Compound; Symmetry; System; Theory; Lowest direct QP gap from one-shot GW starting from r2SCAN [eV]; E_g,dir − E_g (G0W0 on r2SCAN) [eV]
BeZnSi₂As₄; No. 82; start: r²SCAN; G0W0 from r2SCAN; 2.00; 0.00
InAl2P3; Cmc21; start: r²SCAN; G0W0 from r2SCAN; 2.98; 0.20
Sr3Zr2O7; I4/mmm; start: r²SCAN; G0W0 from r2SCAN; 5.78; 0.30
Li4BeO3; P-1; -; G0W0 from r2SCAN; 8.58; 0.25
CsSrSi₂NH₆F₂₂; No. 1; start: r²SCAN; G0W0 from r2SCAN; 10.82; 0.00
BeAl₂SiN₄; No. 7; start: r²SCAN; G0W0 from r2SCAN; 7.31; 0.02